Computed values

At the PET-OMat-S (machine-learned potential) level, LaMnCoGe2 in I-4m2, #119 shows a conventional cell volume of 180.4 Å³ and a number of formula units Z of 2.